1. Ba4Mg2BiAsSb2 in Pm: PET-MAD-S 1.6 (machine-learned potential) unit cell volume 371.1 Å³, number of atoms in the cell 10, volume per atom 37.11 Å³
2. AlB2 in P6/mmm: r2SCAN unit cell volume (3 atoms) 25.35 Å³
3. KBaSiO3(OH) in P21: r2SCAN unit cell volume 244.6 Å³, number of formula units Z 2
4. CuIn2Se4 in C2/m: r2SCAN+rVV10 unit cell volume (Z = 2) 328.7 Å³, volume per atom 23.48 Å³
5. SrAl2P2 in P63/mmc: r2SCAN+D3(BJ) unit cell volume 224.3 Å³, number of formula units Z 2
6. Sr3LaCu4O8 in Pmc21: r2SCAN unit cell volume 442.6 Å³, number of formula units Z 2
7. K4Nb12O19 in I4/mmm: r2SCAN unit cell volume (Z = 2) 944.3 Å³, volume per atom 13.49 Å³
8. CdInGe in F-43m: LDA unit cell volume (12 atoms) 284.4 Å³, volume per atom 23.70 Å³
9. Hg2NI in P63/mmc: SOGGA unit cell volume 446.1 Å³, number of atoms in the cell 16
10. AgBC4N4 in P-43m: HSE06 unit cell volume (Z = 1) 193.4 Å³
11. Y6AuTe3S2 in C2/m: r2SCAN+rVV10 unit cell volume (24 atoms) 619.9 Å³
12. Pt2ZnAl in I4/mmm: r2SCAN unit cell volume (8 atoms) 113.6 Å³